{"formula": "KSn₂I₆", "sg": "C2/m", "xc": "r2SCAN+rVV10", "plasma frequency [eV]": 2.57, "RMS Fermi velocity [×10⁵ m/s]": 8.99, "product of resistivity and mean free path [×10⁻¹⁶ Ω m²]": 66.8, "ħω_p,min [eV]": 0.14, "Drude plasma energy (maximum over directions) [eV]": 4.44, "electrical resistivity times electron mean free path (ρ·λ) for transport along the best axis [×10⁻¹⁶ Ω m²]": 22.3}
{"formula": "NaCl-type MgSe", "case": "+2.4% axial strain along [001] at fixed cross-section", "xc": "PBEsol+D3", "strain energy Es [meV per atom]": 4.730, "uniaxial stress (+ tensile, − compressive) [GPa]": 3.020}
{"formula": "ordered ScOCl₀.₅Br₀.₅", "sg": "Pmm2", "case": "2D sheet, 2 ML", "xc": "LDA", "remark": "doubtful", "surface EA [eV]": 4.58}
{"formula": "MgSc₆Si₂Se₁₄", "sg": "P3", "xc": "r²SCAN", "G [GPa]": 30, "E [GPa]": 78}
{"formula": "Rh2Se3", "sg": "Pbcn", "xc": "r2SCAN with spin–orbit coupling", "remark": "The undoped crystal's own electrons and holes change the coefficient by 10 μV/K or more up to 10²⁰ per cm³ at 300 K, up to 10²⁰ at 600 K and up to 10²¹ at 900 K, and the second set's often at heavier doping and lower temperature too. Those values, of which some even have their sign reversed, hang on the overlap, and on giving electrons and holes the same relaxation time. r2SCAN can close a real gap. HSE06 gives these bands a gap of 0.20 eV", "intrinsic thermopower at 300 K [μV K⁻¹]": -14, "intrinsic thermopower at 600 K [μV K⁻¹]": -8, "intrinsic thermopower at 900 K [μV K⁻¹]": -4}
{"formula": "Ag₂SiS₃", "sg": "Cmc2₁", "xc": "r²SCAN", "hole effective mass along the a axis [m_0]": 0.47, "c-axis hole mass mh,c [m_0]": 1.9, "mh* (∥ b) [m_0]": 3.2}
{"formula": "ZrNH", "sg": "F-43m", "case": "(110) surface, 8.8 Å film", "xc": "TASK", "E_vac − E_VBM [eV]": 4.24}
{"formula": "Pt₅Ag", "sg": "P4/mmm", "case": "(110) surface plane, slab thickness = 5.9 Å", "xc": "PET-MAD-S 1.6 (machine-learned potential)", "E_surf [J/m²]": 1.80}
{"formula": "NaTlPb₂I₆", "sg": "R3", "xc": "r2SCAN+rVV10", "Tl 6s PDOS per atom integrated over occupied states": 2.0, "VBM-referenced center of mass of the occupied Tl 6s partial DOS [eV]": -3.89, "Tl 6p PDOS per atom integrated over occupied states": 1.0, "Pb 6s PDOS per atom integrated over occupied states": 2.0, "VBM-referenced center of mass of the occupied Pb 6s partial DOS [eV]": -7.13, "Pb 6p PDOS per atom integrated over occupied states": 1.6}
{"formula": "Sr₃VN₃", "sg": "Cmcm", "case": "temperature: 300 K", "xc": "r²SCAN", "median free path ℓ of the phonons that carry heat [nm]": 63, "median group velocity vg of the heat carriers [km s⁻¹]": 2.8, "median τ of heat-carrying phonons [ps]": 14}
{"formula": "Sc6PuO12", "sg": "R-3", "xc": "r2SCAN+U", "plutonium site moment [Bohr magnetons]": 2.08}
{"formula": "Cr₃B₇O₁₃Cl", "sg": "F4̄3c", "xc": "r2SCAN+U", "vibrational contribution to the free energy at 50 K [meV per atom]": 114, "vibrational contribution to the free energy at 100 K [meV per atom]": 113, "vibrational contribution to the free energy at 200 K [meV per atom]": 109, "vibrational contribution to the free energy at 298 K [meV per atom]": 99, "vibrational contribution to the free energy at 600 K [meV per atom]": 43, "vibrational contribution to the free energy at 1000 K [meV per atom]": -79}